Computed values

compound & space group & case & method & third-order force as a percentage of the second-order force for classical thermal displacements & Γ_4ph as a percentage of Γ_total for heat-carrying phonons & Wigner coherence term as a percentage of total κL \\
\hline
zinc chromium telluride (ZnCr2Te4) & Fd-3m & 600 K & r²SCAN+rVV10 & 26 & 12 & 4 \\
hcp silver & P63/mmc & 300 K & DFT-r2SCAN & 26 & 21 & 2 \\